Simulation summary

With r²SCAN+U, we obtain for CrSnSbO6 in P42nm a maximum longitudinal piezoelectric constant e<sub>33</sub> of 0.04 C/m2, a maximum longitudinal piezoelectric strain coefficient of 0.2 pC/N, a max. piezoelectric shear coefficient d<sub>shear</sub> of 0.4 pC/N, a hydrostatic piezoelectric charge coefficient of 0.1 pC/N, a minimum principal strain per unit electric field along the polar axis of -0.1 pC/N and a maximum e<sub>31</sub>,f of 0.06 C/m2.